First-principles data

We ran DFT-HSE06 on Pb2AlNbO6 (space group Fm-3m) and found that its cell length a is 7.827 Å, its density is 8.732 g/cm³, its mean nearest-neighbor separation is 2.103 Å, its shortest Al nearest-neighbour distance is 1.931 Å and its longest Al bond length in the first coordination shell is 1.931 Å. We ran r2SCAN+rVV10 with HSE06 band edges on cubic KI (100) grown on orthorhombic GeAsSe (001) and found that its valence band lineup (film measured from the substrate) is -0.0659 eV and its conduction band lineup (film measured from the substrate) is 2.37 eV.